DFT results

formula & symmetry & method & result \\
\hline
Co6GeMn5 & Immm, #71 & DFT (r2SCAN) & shear modulus μ 122 GPa; E-modulus 305 GPa; ν 0.25; theoretical density 8.45 g/cm3; bulk modulus of elasticity 207 GPa; universal anisotropy factor AU 0.54 \\
Cu3O12Ti4 & Immm, #71 & r2SCAN+U & shear modulus μ 112 GPa; E-modulus 289 GPa \\
Cu3La4Pd & Pmm2, #25 & DFT-PBEsol & shear modulus μ 13 GPa; E-modulus 35 GPa \\
Ni2SbSn & P-6m2, #187 & DFT (r2SCAN) & shear modulus μ 59.7 GPa; E-modulus 155 GPa; ν 0.30; theoretical density 8.74 g/cm3; bulk modulus of elasticity 128 GPa; universal anisotropy factor AU 0.40 \\
Al2P2Se6 & R3 & r2SCAN+rVV10 & shear modulus μ 10.0 GPa; E-modulus 27.1 GPa; ν 0.36; theoretical density 4.30 g/cm3; bulk modulus of elasticity 25.0 GPa; universal anisotropy factor AU 3.1 \\
O8Ti3V & C222, #21 & r2SCAN+U & shear modulus μ 52 GPa \\
PbPdTi & F-43m, #216 & DFT (r2SCAN) & shear modulus μ 40.8 GPa; E-modulus 110 GPa; ν 0.35; theoretical density 9.75 g/cm3; bulk modulus of elasticity 119 GPa; universal anisotropy factor AU 0.19 \\
Ca3Cu2Zn2P4 & P-3m1 & DFT (r2SCAN) & shear modulus μ 54.1 GPa; E-modulus 132 GPa; ν 0.22; theoretical density 4.07 g/cm3; bulk modulus of elasticity 76.1 GPa; universal anisotropy factor AU 0.34 \\